Task: estimate the r²SCAN result for Zr3VC2N2 (P-6m2).
Answer: cell volume V 91.52 Å³ and number of atoms in the cell 8